Calculated properties

Task: estimate the DFT (PBEsol) result for Ga3AlAs4 in P-4m2.
Answer: volume of the conventional unit cell 181.6 Å³ and number of formula units Z 1